crystal	space group	theory	result
Ag16Cd7VSi8O32	P1	DFT (r2SCAN)	volume of the conventional unit cell 865.3 Å³; number of formula units Z 1; volume per atom 13.52 Å³
gold(I) chloride	I4_1/amd	DFT (r2SCAN)	volume of the conventional unit cell 413.9 Å³; number of formula units Z 8
V3BeN	Cmcm	DFT (r2SCAN)	volume of the conventional unit cell (Z = 4) 208.6 Å³; volume per atom 10.43 Å³
YCoMnF7	P2_12_12_1	r²SCAN+U	volume of the conventional unit cell (Z = 4) 498.4 Å³; volume per atom 12.46 Å³
CaNiPI	R3m	DFT-PBE	volume of the conventional unit cell (hexagonal axes) 328.6 Å³; number of atoms in the cell 12
calcium metavanadate	C2/m	HSEsol	volume of the conventional unit cell 259.9 Å³; number of formula units Z 2
Ba3GaO5	I4/mcm	DFT (r2SCAN)	volume of the conventional unit cell 620.3 Å³; number of atoms in the cell 36
InAlPSb	R3m	DFT-PBEsol	volume of the conventional unit cell (hexagonal axes) 651.6 Å³; number of formula units Z 6